Calculated properties

According to r²SCAN with HSE06 band edges, interstitial S in Zn4SeS3 [P-43m] (in the growth that favours it most) has an E_form at the VBM (q = +3) of 2.73 eV, an E_form at the VBM (q = +2) of 1.82 eV, an E_form at the VBM (q = +1) of 1.77 eV, an E_form at the VBM (q = 0) of 2.26 eV, an E_form at the VBM (q = -1) of 5.67 eV and an E_form at the VBM (q = -2) of 7.83 eV.